Calculated properties

r2SCAN+rVV10 shifted to the HSE06 gap gives C18H17NO [#2] a refractive index (589 nm, 40° from c) of 1.72, a n(589 nm) at 46° from the b axis of 1.87 and a n (λ = 589 nm, E at 43° to a) of 1.94.
r2SCAN+rVV10 shifted to the HSE06 gap gives C12H10Cl2N6O8 [#2] a refractive index (589 nm, 33° from c) of 1.57, a n(589 nm) at 42° from the b axis of 1.83 and a n(589 nm) at 50° from the b axis of 2.06.
r2SCAN shifted to the HSE06 gap predicts that LaBiO2Cl2 [P4mm] has an ordinary-ray index of refraction at a wavelength of 589 nm of 2.26 and a refractive index along the c axis at 589 nm of 2.17.
r2SCAN+rVV10 shifted to the HSE06 gap predicts that C6H10S [#15] has a refractive index (589 nm, 31° from c) of 1.64, a n (λ = 589 nm, E at 18° to a) of 1.68 and a refractive index at 589 nm for light polarized along b of 1.92.
r2SCAN shifted to the HSE06 gap predicts that TlSe-type KInS2 [I4/mcm] has an ordinary-ray index of refraction at a wavelength of 589 nm of 2.20 and a refractive index along the c axis at 589 nm of 2.40.
r2SCAN shifted to the HSE06 gap gives Sr3GeO5 [#108] an ordinary-ray index of refraction at a wavelength of 589 nm of 1.83 and a refractive index along the c axis at 589 nm of 1.85.
r2SCAN+rVV10 shifted to the HSE06 gap predicts that C8H12CuN2O8S2 [#14] has a refractive index (589 nm, 24° from c) of 1.59, a refractive index at 589 nm for light polarized along b of 1.77 and a n (λ = 589 nm, E at 30° to a) of 1.84.
r2SCAN+rVV10 shifted to the HSE06 gap predicts that C4H14Br4N2Sn [P21/c] has a refractive index (589 nm, 34° from c) of 1.77, a refractive index at 589 nm for light polarized along b of 1.81 and a n (λ = 589 nm, E at 29° to a) of 1.81.
r2SCAN+rVV10 shifted to the HSE06 gap predicts that SrPbS2 [P4/mmm] has an ordinary-ray index of refraction at a wavelength of 589 nm of 3.52 and a refractive index along the c axis at 589 nm of 3.55.
r2SCAN+rVV10 shifted to the HSE06 gap gives AcOHBr2 [#11] a n (λ = 589 nm, E at 48° to a) of 1.93, a refractive index at 589 nm for light polarized along b of 1.94 and a refractive index (589 nm, 31° from c) of 1.95.
r2SCAN+U shifted to the HSE06 gap gives FeCdNa2Cl6 [#1] a n(589 nm, E nearly ⊥ ac) of 1.80, a refractive index (589 nm, 51° from c) of 1.81 and a n (λ = 589 nm, E at 23° to a) of 1.82.
r2SCAN+rVV10 shifted to the HSE06 gap gives TaBrCl4 [#2] a refractive index (589 nm, 40° from c) of 2.09, a n (λ = 589 nm, E at 46° to a) of 2.15 and a n(589 nm) at 25° from the b axis of 2.21.